Computed values

formula; symmetry; functional; result
double perovskite Sr2ErMoO6; -; r2SCAN+U; "rms displacement at 298 K (Sr, a) 0.088 Å; rms displacement at 298 K (Sr, b) 0.092 Å; rms displacement at 298 K (Sr, c) 0.088 Å; rms displacement at 298 K (Er, a) 0.061 Å; rms displacement at 298 K (Er, b) 0.062 Å; rms displacement at 298 K (Er, c) 0.062 Å"
KZnBe3F9; P-6c2; r2SCAN; "rms displacement at 298 K (K, c) 0.193 Å; rms displacement at 298 K (K, perpendicular to c) 0.137 Å; rms displacement at 298 K (Zn, c) 0.095 Å; rms displacement at 298 K (Zn, perpendicular to c) 0.104 Å; rms displacement at 298 K (Be, c) 0.108 Å; rms displacement at 298 K (Be, perpendicular to c) 0.099 Å"